Simulation summary

La3PtAu2 (Immm) was studied in r²SCAN, where its unscreened Drude plasma frequency ħω_p equals 3.83 eV, its lowest principal unscreened plasma frequency equals 3.67 eV, its Q_LSP (−ε′/ε″) at 633 nm equals 1.8, its total solar absorptance of an opaque surface equals 33 % and its luminous transmittance T_lum for a 10 nm thin film equals 49 %.